Calculations on zinc-blende InSb (F-43m) (+3.6% uniaxial strain along [110]) with DFT (r2SCAN) yield a frequency of the lowest Γ-point optical mode (negative values denote imaginary frequencies) of 166.3 1/cm.
With DFT (PBEsol), we obtain for yavapaiite-type BaHfP2O8 (uniaxial strain ∥ [001]: +1.5%) a frequency of the lowest Γ-point optical mode (negative values denote imaginary frequencies) of 22.75 1/cm, a mean high-frequency relative permittivity of 3.023 and a n_∞ (orientational average) of 1.739.
Calculations on SrCuO6I (P312) (+1.5% uniaxial strain along [1-100]) with DFT (PBEsol) yield a frequency of the lowest Γ-point optical mode (negative values denote imaginary frequencies) of 118.0 1/cm.
Calculations on Pt5Ga (P-62m) with DFT (r2SCAN) yield a frequency of the lowest Γ-point optical mode (negative values denote imaginary frequencies) of 48.10 1/cm.
Calculations on dizirconium carbide (P-3m1) with hybrid DFT (HSE06) yield a frequency of the lowest Γ-point optical mode (negative values denote imaginary frequencies) of 180.4 1/cm.
Calculations on CdLaYAl (F-43m) with hybrid DFT (HSE06) yield a frequency of the lowest Γ-point optical mode (negative values denote imaginary frequencies) of 103.4 1/cm.
Calculations on MgLiCuSnS4 (I-4) (+3% biaxial strain parallel to (001), zero out-of-plane strain) with DFT (PBEsol) yield a frequency of the lowest Γ-point optical mode (negative values denote imaginary frequencies) of 84.01 1/cm.
Calculations on Hf2GeN (P63/mmc) with PET-OMat-S (machine-learned potential) yield a frequency of the lowest Γ-point optical mode (negative values denote imaginary frequencies) of 59.36 1/cm.
Calculations on MnGa2 (P4/mmm) with DFT (r2SCAN) yield a frequency of the lowest Γ-point optical mode (negative values denote imaginary frequencies) of 121.6 1/cm.
With DFT (r2SCAN), we obtain for Bi2VSbO8 (I-4) (5 GPa) a frequency of the lowest Γ-point optical mode (negative values denote imaginary frequencies) of 69.25 1/cm, a mean high-frequency relative permittivity of 5.976, a n_∞ (orientational average) of 2.445 and a birefringence Δn (n_e − n_o) of -0.096.
Calculations on Ga4Al2N4SbP (Cm) with DFT (r2SCAN) yield a frequency of the lowest Γ-point optical mode (negative values denote imaginary frequencies) of 96.99 1/cm.
With DFT (r2SCAN), we obtain for FeCd2Ag (P4/mmm) ((001) biaxial strain, ε = +2%) (remark: doubtful: the differences between the cells may be largely numerical noise or rounding) a frequency of the lowest Γ-point optical mode (negative values denote imaginary frequencies) of 70.66 1/cm.
With DFT (PBEsol), we obtain for Al2AsSb (P3m1) a frequency of the lowest Γ-point optical mode (negative values denote imaginary frequencies) of 51.80 1/cm, a lattice thermal conductivity (κ_xx + κ_yy + κ_zz)/3 at room temperature of 28.57 W/m·K, a κ_L perpendicular to c at room temperature of 32.01 W/m·K, a c-axis phonon thermal conductivity κ_ph at room temperature of 21.70 W/m·K and a mean κ_lat of the monoisotopic crystal at room temperature of 28.95 W/m·K.
Calculations on chalcopyrite silver gallium ditelluride (uniaxial [110] strain of -2.25%, laterally clamped) with MACE-MPA-0 (machine-learned potential) yield a frequency of the lowest Γ-point optical mode (negative values denote imaginary frequencies) of 32.21 1/cm.
Calculations on Mg2InSbO6 (R3) with SevenNet-0+D3(BJ) (machine-learned potential) yield a frequency of the lowest Γ-point optical mode (negative values denote imaginary frequencies) of 157.0 1/cm.
With DFT (PBEsol), we obtain for TiPd3Si8 (Pm-3m) a frequency of the lowest Γ-point optical mode (negative values denote imaginary frequencies) of -110.2 1/cm.
With DFT (PBEsol), we obtain for In3GaTeS3 (Pm) a frequency of the lowest Γ-point optical mode (negative values denote imaginary frequencies) of 38.73 1/cm.
Calculations on Sr2Ru4Ge2AsP (Amm2) (+2% biaxial strain parallel to (100), zero out-of-plane strain) with MACE-MPA-0 (machine-learned potential) yield a frequency of the lowest Γ-point optical mode (negative values denote imaginary frequencies) of 81.23 1/cm.
With PET-OMAD-S (machine-learned potential), we obtain for BaCuZn2 (R-3m) a frequency of the lowest Γ-point optical mode (negative values denote imaginary frequencies) of 56.28 1/cm.
Calculations on Ti2WNi (P4/mmm) with HSEsol yield a frequency of the lowest Γ-point optical mode (negative values denote imaginary frequencies) of 150.7 1/cm.
Calculations on CsScGeBr6 (P312) (2 GPa) with DFT (r2SCAN) yield a frequency of the lowest Γ-point optical mode (negative values denote imaginary frequencies) of -26.27 1/cm, a mean high-frequency relative permittivity of 3.853 and a n_∞ (orientational average) of 1.963.
With DFT (r2SCAN), we obtain for Na3SbS2Se2 (Fmm2) a frequency of the lowest Γ-point optical mode (negative values denote imaginary frequencies) of 44.76 1/cm.
With MACE-MPA-0 (machine-learned potential), we obtain for AgNi2VS4 (P-42m) a frequency of the lowest Γ-point optical mode (negative values denote imaginary frequencies) of 46.43 1/cm.
Calculations on Cs2GeCl3Br (I4mm) with DFT (PBEsol) yield a frequency of the lowest Γ-point optical mode (negative values denote imaginary frequencies) of -70.55 1/cm.
Calculations on CaCuIn2 (Cmcm) (0.5 GPa) with DFT (r2SCAN) yield a frequency of the lowest Γ-point optical mode (negative values denote imaginary frequencies) of 70.04 1/cm.
With PET-OMat-S (machine-learned potential), we obtain for NbTi3C2 (Pm) a frequency of the lowest Γ-point optical mode (negative values denote imaginary frequencies) of 181.2 1/cm.
With DFT (PBEsol), we obtain for SrAl2Te4 (I422) (-2.25% biaxial strain parallel to (001), zero out-of-plane strain) a frequency of the lowest Γ-point optical mode (negative values denote imaginary frequencies) of 36.72 1/cm, a mean high-frequency relative permittivity of 8.541 and a n_∞ (orientational average) of 2.923.
Calculations on Ga4NP2As (I-42m) (strained +1.8% in shear between [110] and [001]) with GFN1-xTB (tight binding) yield a frequency of the lowest Γ-point optical mode (negative values denote imaginary frequencies) of 86.51 1/cm.
With rVV10, we obtain for Y2CBr2 (R-3m) (+2.4% shear strain between [11-20] and [0001]) a frequency of the lowest Γ-point optical mode (negative values denote imaginary frequencies) of 74.91 1/cm.
With DFT (r2SCAN), we obtain for Zr5TiSn2 (I4/mmm) (+1.5% shear strain between [001] and [110]) a frequency of the lowest Γ-point optical mode (negative values denote imaginary frequencies) of 43.09 1/cm.
With DFT (r2SCAN), we obtain for Zn6S5Se (P31m) a frequency of the lowest Γ-point optical mode (negative values denote imaginary frequencies) of 68.28 1/cm, a lattice thermal conductivity (κ_xx + κ_yy + κ_zz)/3 at room temperature of 23.31 W/m·K, a κ_L perpendicular to c at room temperature of 22.94 W/m·K, a c-axis phonon thermal conductivity κ_ph at room temperature of 24.05 W/m·K and a mean κ_lat of the monoisotopic crystal at room temperature of 24.91 W/m·K.
Calculations on TaNb2Sb3 (Imm2) with MACE-MPA-0 (machine-learned potential) yield a frequency of the lowest Γ-point optical mode (negative values denote imaginary frequencies) of 44.84 1/cm.